Computed values

CsV3O8 [P21/m] by DD-RSH-CAM with spin-orbit coupling -> computed DD-RSH-CAM E_g(min. direct) − E_g(fundamental) 0.15 eV
BaB4O7 (barium tetraborate) [#62], mobile holes (h⁺) by HSE06 + spin-orbit coupling -> thermopower S with 1e+18 carriers/cm³ at 300 K 738 μV K⁻¹, thermopower S with 1e+19 carriers/cm³ at 300 K 539 μV K⁻¹, thermopower S with 1e+20 carriers/cm³ at 300 K 340 μV K⁻¹, thermopower S with 1e+21 carriers/cm³ at 300 K 139 μV K⁻¹
K3IBr6 [#14] by r2SCAN+rVV10 -> convex hull distance ΔE_hull 48 meV per atom, cohesive energy of the solid 2.49 eV/atom, density 3.32 g/cm3, spin-orbit-corrected formation energy per atom -1.182 eV/atom
Lu2Re2C3 [#12] by DFT (PBEsol) -> V/N 13 Å³/atom
RhNbO4 [#113] by r2SCAN meta-GGA -> density 6.43 g/cm3, cohesive energy of the solid 5.93 eV/atom
Ba4SrAu4 [C2/m] by r2SCAN meta-GGA -> C46 -3.5 GPa
Ag2HgGeS4 [#121] by r2SCAN meta-GGA -> strongest infrared line wavenumber 349 1/cm, I_IR of the strongest band 960 km/mol, IR intensity summed over all modes 2283 km/mol, max. polar LO freq. 385 1/cm
TaWTe2S2 [#166] by optB86b-vdW -> enthalpy of formation -0.6 eV/atom
BaMgPd2In2 [P-3m1] by HSE06 hybrid DFT (remark: without LO-TO splitting) -> top zone-centre optical mode 229 1/cm
Ca3LaCr2Ti2O12 [#6] by r2SCAN meta-GGA -> enthalpy of formation -3.2 eV/atom
CoB [Pnma], +1.5% biaxial strain in the (010) plane by HSE06 hybrid DFT -> lowest q = 0 optical phonon frequency ν_opt (minus sign if imaginary) 179.8 1/cm
LiAg2SbSe4 [#111] by DFT (PBEsol) (remark: without LO-TO splitting) -> top zone-centre optical mode 351 1/cm